{"formula": "Zr2VB2", "sg": "P4/mbm, #127", "case": "plane: (0 0 1), along: 1 0 0", "xc": "DFT (r2SCAN)", "theoretical shear strength of the (001) planes in the a direction [GPa]": 24.4}